Computed values

DFT (r2SCAN) run on KZr8N4Te8 [R-3m] finished: total magnetic moment per formula unit = 0.00 μB
HSEsol run on NaZnSb [P-6m2] finished: total magnetic moment per formula unit = 0.00 μB